Computed values

MS2 predicts that ScAgNiSn in F-43m, no. 216 has a volume of the unit cell (16 atoms) of 269.9 Å³.